PBEsol predicts that WGeTa (space group I4mm) has a compression modulus of 223 GPa.
r2SCAN+rVV10 gives Sr2VN3 (space group C2/c) a net spin moment of 0.00 Bohr magnetons per atom.
r2SCAN predicts that NaLaCu2As2 (space group Pnnm) has a net spin moment of 0.00 Bohr magnetons per atom.
r2SCAN+rVV10 predicts that Ba5Te4Se (space group I4/m) has a net spin moment of 0.00 Bohr magnetons per atom.
rev-vdW-DF2 predicts that WMo3S4Se4 (space group P3m1) (+1.8% shear deformation between [11-20] and [1-100]) (remark: doubtful: the gap is so narrow that the bands may be inverted) has an orientationally averaged effective hole mass (harmonic average) of 1.138 m_0.
PBEsol gives Hf2TiC2N (space group P-3m1) a compression modulus of 260 GPa.
r2SCAN+rVV10 predicts that CsI3Br3 (space group P1) has a D_calc of 4.32 g/cm3, an energy relative to competing phases of 52 meV per atom and an atomization energy per atom of 1.99 eV per atom.
r2SCAN gives H_i in Ir2BeAl (space group Fm-3m) an interstitial hydrogen binding energy of -0.74 eV, a ΔV on adding one H atom of 3.4 Å^3 and a change in total magnetic moment of the cell on adding one H atom of 0.00 μB.
r2SCAN, for the best-conducting or the mean polarisation gives C15 CaAl2 (remark: above a zero of ε1 at 2.29 eV that is too damped to count) a lowest plasmon energy (best-conducting or mean polarization) of 13.26 eV.
r2SCAN gives Ti2MoPt (space group Fm-3m) a net spin moment of 0.00 Bohr magnetons per atom.
PBEsol gives AuCuIn (space group F-43m) (remark: without LO-TO splitting) a highest-frequency Γ mode without LO–TO splitting of 158 cm⁻¹.
PET-OMat-S+D3(BJ) (machine-learned potential) gives a two-dimensional (2D) nanosheet of anhydrous magnesium chloride (MgCl2) (parallel bilayer, Cl-on-Mg stacking) an interlayer binding energy Eb of the two sheets of 0.194 J/m².
rSCAN predicts that AlB2-type yttrium diboride has an average DOS within approximately ±0.2 eV of the Fermi level of 0.286 states/eV per atom and a mean Fermi speed of 6.507 10⁵ m/s.
r2SCAN+rVV10 gives CaMgGaP2 (space group R-3m) a D_calc of 3.08 g/cm3, an energy relative to competing phases of 48 meV per atom and an atomization energy per atom of 3.76 eV per atom.
PBEsol gives SrLaRu4As4 (space group C2/m) a calculated bandgap of 0.00 eV.
r2SCAN gives VMn4CoAl2 (space group R3m) an E_f of -0.30 eV per atom.